Simulation summary

crystal & space group & theory & remark & result \\
\hline
LiLaBiSb & P4/nmm, No. 129 & r2SCAN+rVV10 & - & cell volume 218.8 Å³; number of atoms in the cell 8 \\
RbLiCl2 & P4/nmm, No. 129 & r2SCAN+rVV10 & - & cell volume 202.2 Å³; number of atoms in the cell 8 \\
scandium vanadate (ScVO4) & C2/c, No. 15 & r2SCAN+rVV10 & - & cell volume (Z = 8) 488.2 Å³ \\
PbZn4Te5 & P3m1 & r2SCAN meta-GGA & - & cell volume 301.8 Å³; number of atoms in the cell 10; volume per atom 30.18 Å³ \\
Ti2WNbRu4 & Pmmm & r2SCAN meta-GGA & - & cell volume 118.3 Å³; number of atoms in the cell 8 \\
Ag7Mg & Fmmm, No. 69 & rMS-RPBEl & - & cell volume (Z = 4) 556.8 Å³ \\
SiGe & P6_3/mmc, No. 194 & GFN1-xTB (tight binding) & - & cell volume 74.32 Å³; number of formula units Z 2 \\
Ta2CuAl & I4/mmm & PET-OMAD-S (machine-learned potential) & - & cell volume 123.5 Å³; number of formula units Z 2; volume per atom 15.44 Å³ \\
Sc4TaNb3(PO4)8(SO4)4 & P1 & r2SCANh & - & cell volume 985.3 Å³; number of formula units Z 1; volume per atom 14.49 Å³ \\
Mn2FeB2 & P4/mbm, No. 127 & r2SCAN meta-GGA & doubtful & cell volume (Z = 2) 89.29 Å³; volume per atom 8.929 Å³ \\
TaPd2Cu & Fmmm, No. 69 & r2SCAN meta-GGA & - & cell volume 233.1 Å³; number of atoms in the cell 16 \\
SnV3O8 & P1, No. 1 & r2SCAN+U & - & cell volume (12 atoms) 124.2 Å³; volume per atom 10.35 Å³ \\
langasite-type La3Ga5HfO14 & - & r2SCAN meta-GGA & - & cell volume (23 atoms) 308.0 Å³ \\
ReMo3S3Se2Te3 & Cm, No. 8 & PBE+D3(BJ) & - & cell volume (24 atoms) 484.9 Å³ \\
C14H12CuN6O2S2 & P-1, No. 2 & r2SCAN+rVV10 & - & cell volume (Z = 1) 411.1 Å³ \\
Ta2CuCS2 & P3m1 & TM & - & cell volume (Z = 1) 86.28 Å³ \\
Mg2InGa4 & I4/mmm, No. 139 & r2SCAN meta-GGA & - & cell volume 555.5 Å³; number of formula units Z 4 \\
Ca6Au3N & P2_1/c, No. 14 & r2SCAN meta-GGA & - & cell volume 517.4 Å³; number of formula units Z 2 \\
CsCu2I3 & Cmcm, No. 63 & r2SCAN meta-GGA & - & cell volume 857.5 Å³; number of atoms in the cell 24 \\
Co3TeF12 & I4/mmm & PBE+U & - & cell volume (Z = 2) 511.7 Å³ \\
TaVO5 & I4mm, No. 107 & PET-OMat-S (machine-learned potential) & - & cell volume 246.1 Å³; number of formula units Z 2 \\
CoP & Pnma & r2SCAN meta-GGA & - & cell volume (8 atoms) 90.32 Å³ \\
LuSiNO2 & Imma, No. 74 & GGA-PBEsol & - & cell volume 186.9 Å³; number of atoms in the cell 20 \\
lithium tungstate-IV & - & r2SCAN meta-GGA & - & cell volume (28 atoms) 287.8 Å³ \\